{"formula": "CaMn2Bi2", "sg": "P21/m", "xc": "optB88-vdW", "remark": "not the ground state", "magnetic moment per formula unit [μB]": 7.58}
{"formula": "HfMoO₄(TeO₃)", "sg": "R3", "xc": "r2SCAN+D4", "magnetic moment [μB/formula unit]": 0.00}
{"formula": "Hf₂MoMn₃", "sg": "R-3m", "xc": "optPBE-vdW", "total spin moment per formula unit [μB]": 2.69}
{"formula": "LiSc₂Ga", "sg": "Fm-3m", "xc": "r2SCAN", "remark": "the magnetic order is undecided", "magnetic moment [μB per formula unit]": 0.37}